DFT results

[PBEsol] Ta2ZrCN2 (Pm, No. 6): volume of the unit cell = 72.47 Å³, number of formula units Z = 1
[HSEsol] MgZn4Be3Te8 (P-4, No. 81): volume of the unit cell = 417.9 Å³, number of formula units Z = 1
[PBE+U] Ba2InCoO5 (Imma, No. 74): volume of the unit cell = 578.9 Å³, number of atoms in the cell = 36
[r²SCAN+D3(BJ)] Hf4O4TeS3 (Pmm2, No. 25): volume of the unit cell (12 atoms) = 170.7 Å³
[OFR2] Zr7N8 (P-1, No. 2): volume of the unit cell = 188.1 Å³, number of formula units Z = 1
[PET-OMat-S (machine-learned potential)] Zr6FeAs2 (P-62m, No. 189): volume of the unit cell = 175.0 Å³, number of formula units Z = 1, volume per atom = 19.44 Å³
[r²SCAN+rVV10] MgSc3Ni2 (P4/mmm): volume of the unit cell = 108.5 Å³, number of atoms in the cell = 6
[r²SCAN+rVV10] TaO2(OH)·H2O (Pc, No. 7): volume of the unit cell (16 atoms) = 141.8 Å³, volume per atom = 8.860 Å³
[r²SCAN] PrCrB4 (Pbam, No. 55): volume of the unit cell = 257.5 Å³, number of atoms in the cell = 24, volume per atom = 10.73 Å³
[PBE] SrCdAl (Imma): volume of the unit cell = 311.6 Å³, number of formula units Z = 4
[PBE] GdNiGa2 (Cmmm): volume of the unit cell (16 atoms) = 297.6 Å³, volume per atom = 18.60 Å³
[BLYP] SrPdMg (P-6m2, No. 187): volume of the unit cell (Z = 1) = 85.58 Å³
[PET-OMat-S (machine-learned potential)] Pb2HfZrO6 (P4mm, No. 99): volume of the unit cell (20 atoms) = 294.4 Å³
[PET-OMAD-S (machine-learned potential)] Ca2In (Pnma, No. 62): volume of the unit cell = 368.6 Å³, number of formula units Z = 4
[r²SCAN] LiPb2TeO6 (R-3, No. 148): volume of the unit cell (hexagonal axes) = 383.7 Å³, number of formula units Z = 3, volume per atom = 12.79 Å³
[HSE06+D3(BJ)] C4H5N3Te (P-1): volume of the unit cell (Z = 2) = 298.3 Å³
[PET-OMat-S (machine-learned potential)] InCuPbS3 (Ama2): volume of the unit cell (Z = 4) = 513.2 Å³
[PBE] spinel ZnGa2O4 (Fd-3m): volume of the unit cell = 604.0 Å³, number of formula units Z = 8
[LAK] Hf2WSiO8 (I-4m2, No. 119): volume of the unit cell = 285.8 Å³, number of atoms in the cell = 24, volume per atom = 11.91 Å³
[r²SCAN] iridium(III) oxide (Ir2O3) (Ia-3, No. 206): volume of the unit cell (Z = 16) = 907.2 Å³
[PBEsol] Ba4S3Se (Pm-3m): volume of the unit cell = 260.9 Å³, number of formula units Z = 1
[r²SCAN+U] Li2MnTiO4 (C2, No. 5): volume of the unit cell (16 atoms) = 154.1 Å³, volume per atom = 9.630 Å³
[r²SCAN+D4] (H3O)GeCl3 (R3, No. 146): volume of the unit cell (hexagonal axes, 24 atoms) = 482.9 Å³
[r²SCAN] YPt2Pd (Cmmm, No. 65): volume of the unit cell = 137.5 Å³, number of atoms in the cell = 8
[r²SCAN+U] Li2MnFeO4 (P2/m): volume of the unit cell (8 atoms) = 73.20 Å³
[PBEsol+D3] tin dioxide (SnO2) (P-3m1, No. 164): volume of the unit cell (3 atoms) = 39.04 Å³
[r²SCAN+rVV10] Rb2Na12Te7 (P-6, No. 174): volume of the unit cell = 653.1 Å³, number of atoms in the cell = 21
[r²SCAN] NaMnV2S6 (C2/m): volume of the unit cell (Z = 2) = 406.4 Å³
[r²SCAN] TiV2Si3 (P63/mmc, No. 194): volume of the unit cell = 169.4 Å³, number of atoms in the cell = 12, volume per atom = 14.12 Å³
[PET-OMat-S (machine-learned potential)] MnAuNiIn (P42/mmc, No. 131): volume of the unit cell (Z = 2) = 128.0 Å³
[r²SCAN] Cr3OsO6(OH)2 (C2/m, No. 12): volume of the unit cell = 249.2 Å³, number of formula units Z = 2
[r²SCAN] Mg2Ni9Zn2Ga6 (R-3m, No. 166): volume of the unit cell (hexagonal axes, Z = 3) = 756.4 Å³